Computed values

According to r2SCAN, Na2Y2O(BO3)2 (P21/c) (at 300 K) has a frequency below which phonons contribute 90% of κL in 100 nm grains of 246 cm⁻¹.

According to r2SCAN, Al2CO (I-42d, #122) (at 300 kelvin) has a frequency below which phonons contribute 50% of κL in 100 nm grains of 208 cm⁻¹ and a frequency below which phonons contribute 90% of κL in 100 nm grains of 357 cm⁻¹.

At the r2SCAN+U level, Ru2MnBa3O9 (P-3m1, #164) (at 300 kelvin) shows a frequency below which phonons contribute 50% of κL in 100 nm grains of 81 cm⁻¹ and a frequency below which phonons contribute 90% of κL in 100 nm grains of 208 cm⁻¹.

At the r2SCAN level, CrMnZnS4 (Imma, #74) (at 600 kelvin) shows a frequency below which phonons contribute 50% of κL in 100 nm grains of 67 cm⁻¹ and a frequency below which phonons contribute 90% of κL in 100 nm grains of 168 cm⁻¹.

According to r2SCAN+U, AlFeSr2O6 (P4/mmm, #123) (at 300 kelvin) has a frequency below which phonons contribute 50% of κL in 100 nm grains of 122 cm⁻¹ and a frequency below which phonons contribute 90% of κL in 100 nm grains of 375 cm⁻¹.

According to r2SCAN+rVV10, InOBr (Pmmn, #59) (at 300 kelvin) has a frequency below which phonons contribute 50% of κL in 100 nm grains of 81 cm⁻¹ and a frequency below which phonons contribute 90% of κL in 100 nm grains of 348 cm⁻¹.

According to r2SCAN, AgSr2SbO6 (P2_1/c, #14) (at 300 kelvin) has a frequency below which phonons contribute 50% of κL in 100 nm grains of 68 cm⁻¹ and a frequency below which phonons contribute 90% of κL in 100 nm grains of 215 cm⁻¹.

According to r2SCAN, Sr-åkermanite (MgSr2Si2O7) (P-42_1m, #113) (at 600 kelvin) has a frequency below which phonons contribute 50% of κL in 100 nm grains of 66 cm⁻¹ and a frequency below which phonons contribute 90% of κL in 100 nm grains of 504 cm⁻¹.